[r²SCAN+rVV10] TaSi2(0001)/AlAsO4(0001) interface: d_min (film–substrate) = 1.80 Å, dipole potential step across the interface = 0.27 eV
[DFT (r2SCAN)] Ba3Al2(HPO3)6 (R-3): r2SCAN band gap before spin-orbit correction = 6.11 eV
[r²SCAN+rVV10 shifted to the HSE06 gap] Ba2TaAs3 (Cmce): real part of the refractive index for E ∥ a at 589 nm = 2.77, b-axis refractive index at 589 nm = 3.99, refractive index n in the crystallographic c direction at λ = 589 nm = 3.75
[r²SCAN+rVV10] Ca3Pd2Bi3 (Cmcm): plasma frequency ωp = 2.55 eV, RMS Fermi velocity = 4.53 ×10⁵ m/s, product of resistivity and mean free path = 36.7 ×10⁻¹⁶ Ω m², smallest intraband plasma frequency = 1.95 eV, largest principal value of ωp = 3.10 eV, best-axis ρλ = 26.5 ×10⁻¹⁶ Ω m²
[DFT (r2SCAN)] Nb3VIr4 (P2/m): single-crystal elastic constant C11 = 461 GPa, single-crystal elastic constant C12 = 179 GPa, single-crystal elastic constant C13 = 189 GPa, single-crystal elastic constant C22 = 471 GPa, single-crystal elastic constant C23 = 159 GPa, single-crystal elastic constant C33 = 457 GPa
[DFT (PBEsol)] Ga3SbNAs3 (Pmm2): frequency of the lowest Γ-point optical mode (negative values denote imaginary frequencies) = -37.17 cm-1
[DFT (r2SCAN)] α-Cu2As2O7: electric field gradient Vzz at Cu = -16.6 ×10²¹ V/m², asymmetry parameter of the electric field gradient at Cu = 0.43, magnitude of CQ(Cu) = 88.2 MHz, highest ν_NQR(Cu) = 45.4 MHz, electric field gradient Vzz at As = 11.9 ×10²¹ V/m², asymmetry parameter of the electric field gradient at As = 0.38
[r²SCAN+rVV10] K2MnBr5 (I4mm): average volume per atom = 32.8 Å³ per atom
[r²SCAN+rVV10] K2Na2NpS4 (C2/m): average electron effective mass = 9.30 m0
[r²SCAN+rVV10] Y(SH)2I (P2_1/m): distance to the convex hull = 0.0 meV per atom, crystal binding energy relative to isolated atoms = 3.91 eV atom⁻¹, density = 3.79 g cm⁻³, formation energy E_f calculated with spin–orbit coupling (SOC) = -1.136 eV atom⁻¹
[DFT (PBEsol)] Ti4CSb2N (P-3m1): frequency of the lowest Γ-point optical mode (negative values denote imaginary frequencies) = 83.66 cm-1, phonon contribution to the basal-plane electrical resistivity at 300 K = 16.63 μΩ·cm, phonon-limited electrical resistivity ρc at 300 K = 34.86 μΩ·cm, EPC constant λ = 0.386, electronic MFP λe (T = 300 K) = 6.228 nm
[DFT (r2SCAN)] RbSm3F10 (Fm-3m): heat of formation = -4.28 eV atom⁻¹
[r²SCAN+rVV10] Ba3Ag4Bi4 (Immm): L* = 76, a* = -2, b* = -1, colour coordinate C* (CIELAB) = 2
[rVV10] Bi4S3SeTe2 (R3m): frequency of the lowest Γ-point optical mode (negative values denote imaginary frequencies) = 17.89 cm-1
[DFT (r2SCAN)] LiTlP2O7 (P2_1): distance to the convex hull = 0.0 meV per atom, crystal binding energy relative to isolated atoms = 4.84 eV atom⁻¹, density = 4.45 g cm⁻³, formation energy E_f calculated with spin–orbit coupling (SOC) = -2.077 eV atom⁻¹
[DFT (r2SCAN)] ilmenite-type MgSiO3: u_rms of Mg along c at 298 K = 0.066 Å, u_rms,⊥c(Mg, 298 K) = 0.063 Å, u_rms of Si along c at 298 K = 0.054 Å, u_rms,⊥c(Si, 298 K) = 0.050 Å, u_rms of O along c at 298 K = 0.062 Å, u_rms,⊥c(O, 298 K) = 0.059 Å